| compound | symmetry | system | theory | remark | barrier to splitting gaseous CH4 in r2SCAN [eV] | transition-state energy for splitting CH4 in r2SCAN [eV] |
|---|---|---|---|---|---|---|
| MnFe3Al4 | I4/mmm | (110) surface | r2SCAN | on the MnFeAl2 side of (110), next to Fe | 1.115 | 1.12 |